Computed values

Calculations on Au7Cu (space group Fmmm) with PBEsol yield a cell volume of 524.9 Å³, a number of formula units Z of 4 and a volume per atom of 16.40 Å³.
With PBEsol, we obtain for rhombohedral Pb4SSeTe2 (space group R3m, no. 160) a conventional cell volume (hexagonal axes) of 783.0 Å³ and a number of formula units Z of 3.
Calculations on monoclinic ordered Sn0.2Ge0.4Si0.4 (space group C2/m, no. 12) with r2SCAN yield a unit-cell volume of 474.9 Å³ and a number of atoms in the cell of 20.
With HSE06, we obtain for cubic PtAg3 (space group Pm-3m, no. 221) a cell volume V of 67.39 Å³, a number of atoms in the cell of 4 and a volume per atom of 16.85 Å³.
Calculations on NiAs-type ScTe (space group P63/mmc) with MACE-MPA-0 (machine-learned potential) yield a unit-cell volume of 102.4 Å³ and a number of atoms in the cell of 4.
Calculations on monoclinic Ca3PtAl3 (space group C2/m, no. 12) with r2SCAN yield a cell volume of 694.7 Å³, a number of atoms in the cell of 28 and a volume per atom of 24.81 Å³.
With PBEsol, we obtain for tetragonal Cs2AuH5 (space group I4mm, no. 107) a conventional cell volume (16 atoms) of 355.1 Å³.
With r2SCAN, we obtain for CaNiBN (space group P4/nmm) a unit-cell volume of 93.23 Å³ and a number of atoms in the cell of 8.
Calculations on PdNiGe2 (space group P21/m) with PET-OMat-S (machine-learned potential) yield a volume of the unit cell of 121.5 Å³ and a number of atoms in the cell of 8.
Calculations on Mo3OS5 (space group Cm) with r2SCAN yield a conventional cell volume (18 atoms) of 328.5 Å³.
Calculations on cubic Cs2NaNF6 (space group Fm-3m, no. 225) with PBEsol yield a unit-cell volume of 618.3 Å³, a number of formula units Z of 4 and a volume per atom of 15.46 Å³.
With r2SCAN, we obtain for Ta2RhCu (space group P4/mmm) a cell volume of 60.97 Å³ and a number of formula units Z of 1.